DFT results

According to DFT-PBEsol, monoclinic AuCrTe2 [Cm, #8] (remark: not the ground state) has a total spin moment per formula unit of 0.00 μB.